DFT results

DFT-PBEsol predicts that D022 NbPd3 (I4/mmm) has an average energy of a set of vacancies of 1.83 eV.